DFT results

Formula, Symmetry, Case, Theory, Remark, Result
Ti4WO11, "C2/m, No. 12", -, HSE06 hybrid DFT, -, formation energy per atom -2.91 eV/atom
AgMg2WO6, "P1, No. 1", temp. 300 K, r2SCAN meta-GGA, -, third-order force as a percentage of the second-order force for classical thermal displacements 17; four-phonon percentage of the total scattering rate of heat-carrying phonons 9; percent of lattice heat conduction due to interband phonon tunneling 10
La4Cu4O4Se3S, "P4mm, No. 99", -, r2SCAN meta-GGA, -, one-dimensional r.m.s. amplitude of vibration of lanthanum atoms at 0 K 0.033 Å; one-dimensional r.m.s. amplitude of vibration of copper atoms at 0 K 0.058 Å; one-dimensional r.m.s. amplitude of vibration of oxygen atoms at 0 K 0.056 Å; one-dimensional r.m.s. amplitude of vibration of selenium atoms at 0 K 0.043 Å; one-dimensional r.m.s. amplitude of vibration of sulfur atoms at 0 K 0.053 Å
chalcopyrite CuAlSe2, I-42d, -, r2SCAN meta-GGA, -, single-crystal elastic constant C11 97.9 GPa; single-crystal elastic constant C12 57.2 GPa; single-crystal elastic constant C13 60.0 GPa; single-crystal elastic constant C33 100 GPa; single-crystal elastic constant C44 43.3 GPa; single-crystal elastic constant C66 42.4 GPa
AgAsO2, "C2, No. 5", -, r2SCAN meta-GGA, signs depend on the cell's orientation, electronic part of the linear electro-optic coefficient r12 -0.50 pm/V; electronic part of the linear electro-optic coefficient r52 -0.23 pm/V; electronic part of the linear electro-optic coefficient r43 -0.40 pm/V; electronic part of the linear electro-optic coefficient r22 -0.32 pm/V; electronic part of the linear electro-optic coefficient r61 -0.55 pm/V; electronic part of the linear electro-optic coefficient r63 -0.26 pm/V
La2Au2SnGe, P3m1, -, r2SCAN meta-GGA, -, V_zz at the Sn nucleus -1.21 ×10²¹ V/m²; EFG asymmetry (Sn) 0.00; V_zz at the Ge nucleus -4.53 ×10²¹ V/m²; EFG asymmetry (Ge) 0.00; magnitude of C_Q(Ge) 21.5 MHz; highest nuclear quadrupole resonance frequency of germanium 3.58 MHz
Mg2Cu4SiGeS6Se2, "Cm, No. 8", -, WC, -, hole conductivity effective mass (directional harmonic mean) 0.489 mₑ
Ca2ZnSbAs, "P21/m, No. 11", -, r2SCAN+rVV10 and r2SCAN, -, Froehlich coupling parameter of the electron polaron 0.857; electron polaron stabilization energy 22 meV; electron polaron effective mass 0.81 mₑ; Frohlich coupling strength for holes 0.546; binding energy E_pol of a hole polaron 14 meV; polaron effective mass m_p* (holes) 0.23 mₑ
CePd2As2, "I4/mmm, No. 139", "(001) face, outermost layer a half layer of Ce, subsurface As", r2SCAN meta-GGA, -, WF 2.45 eV
Ga2Te3, "Cc, No. 9", "F at the Te position (F_Te), 4a (0.13, 0.42, 0.36)", DD-RSH-CAM, -, (+1/-1) thermodynamic transition level above the valence band edge 0.73 eV; (+1/-1) thermodynamic transition level below the conduction band edge 0.76 eV
Fm-3m Au(111) on I4/mmm Sr4As2O(001), -, -, r2SCAN+rVV10, this method failed a lab check: work of separation, ideal work of separation (W_sep) 1.35 J/m²
MgCu2(110) on AgGaTe2(101), -, -, r2SCAN+rVV10 with HSE06 band edges, this method failed a lab check: a barrier's change between two metals on one substrate, Φ_Bn 0.30 eV; Φ_Bp 0.75 eV
Pb(SeO3)2, P21/c, -, r2SCAN meta-GGA, -, nearest-neighbour Se–O distance 1.70 Å; nearest-neighbour Pb–O distance 2.16 Å
TiNbMnFe, "F-43m, No. 216", -, r2SCAN meta-GGA, -, DOS at E_F 0.26 per eV per atom
CaMn2O4 marokite, -, -, MS2, -, longitudinal sound speed c_l 6.83 km/s; speed of sound (shear) 3.97 km/s; characteristic Debye temperature Θ 588 K
Cu2AlBTe4, "I-4, No. 82", -, r2SCAN meta-GGA, -, ρ 5.73 g/cc; energy relative to the most stable decomposition products 93 meV atom⁻¹; energy of cohesion 3.47 eV/atom